Calculated properties

crystal, space group, system, method, remark, result
Nb4NiSi, P4/mcc, -, r2SCAN, -, pressure derivative of the highest mode frequency 3.9 cm-1/GPa; −d ln ω_max/d ln V 1.75; lowest mode gamma of vibrations at 50 cm-1 or higher 0.8; bulk modulus of elasticity 199 GPa
C7Ge4Si, P3m1, -, LDA, -, electronic density of states near the Fermi level (within about 0.4 eV) 0.113 states/eV per atom
Ca2Cu2Zn15, R-3m, -, r2SCAN+rVV10, -, shear modulus μ 46 GPa; elastic modulus (E) 118 GPa
alpha-lithium amide, I-4, -, HSE06, -, calculated direct band gap 5.14 eV
orthorhombic Cu₆Zn₅Ga, Cmmm, -, r2SCAN, -, mean Bader basin volume V_Bader of Cu 12.7 Å³; mean Bader basin volume V_Bader of Zn 12.2 Å³; mean Bader basin volume V_Bader of Ga 13.4 Å³
Y3Ir8B6, Fmmm, -, r2SCAN, -, ħω_p 2.55 eV; RMS Fermi velocity 4.69 ×10⁵ m/s; λ × ρ_0 37.2 ×10⁻¹⁶ Ω m²; lowest plasma frequency ω_p 1.49 eV; Drude plasma energy (maximum over directions) 3.32 eV; figure of merit ρλ along the optimal transport axis 21.6 ×10⁻¹⁶ Ω m²
orthorhombic BaSn₃Te₄, Cmmm, -, r2SCAN+rVV10, has imaginary modes, most negative vibrational frequency of the lattice -63 cm-1; highest phonon frequency ω_max 141 cm-1; frequency of the uppermost LO branch as q → 0 140 cm-1
monoclinic Ba₂WO₃F₄, Cc, "oxygen-on-fluorine antisite defect (O(F)), site at 0.19 0.08 0.89, multiplicity 4, Wyckoff letter a", r2SCAN with HSE06 band edges, -, (2+/+) defect level above the top of the valence band 0.88 eV; (2+/+) defect level below the bottom of the conduction band 4.42 eV; (+/0) defect level above the top of the valence band 1.78 eV; donor ionization energy (+/0) 3.51 eV; acceptor ionization energy (0/−) 2.08 eV; (0/−) defect level below the bottom of the conduction band 3.21 eV